1. Fe3Co in P2/m: r2SCAN with spin–orbit coupling orbital magnetic moment of cobalt with spins along the b axis 0.070 μ_B
2. RbKCoO3 in P21/m: r2SCAN with spin–orbit coupling orbital magnetic moment of cobalt with spins along the b axis 0.043 μ_B
3. Co2ZrAl in Fm-3m: r2SCAN with spin–orbit coupling orbital contribution to the Co magnetic moment with spins oriented along the c axis 0.041 μ_B, orbital moment of Co for a-axis magnetisation 0.043 μ_B
4. CrMoF6 in R-3: r2SCAN with spin–orbit coupling orbital contribution to the Cr magnetic moment with spins oriented along the c axis -0.025 μ_B, orbital contribution to the Mo magnetic moment with spins oriented along the c axis -0.072 μ_B, orbital moment of Cr for a-axis magnetisation -0.025 μ_B, orbital moment of Mo for a-axis magnetisation -0.074 μ_B
5. Zr2MnRh in P4/mmm: r2SCAN with spin–orbit coupling orbital contribution to the Rh magnetic moment with spins oriented along the c axis 0.028 μ_B
6. Ru2MnGa in P4/mmm: r2SCAN with spin–orbit coupling orbital moment of Ru for a-axis magnetisation 0.029 μ_B
7. CoRhAs in Pnma: r2SCAN with spin–orbit coupling orbital moment of Co for a-axis magnetisation 0.027 μ_B, orbital moment of Rh for a-axis magnetisation 0.004 μ_B
8. Ni2Pd5Au5 in C2/m: r2SCAN with spin–orbit coupling orbital magnetic moment of nickel with spins along the b axis 0.075 μ_B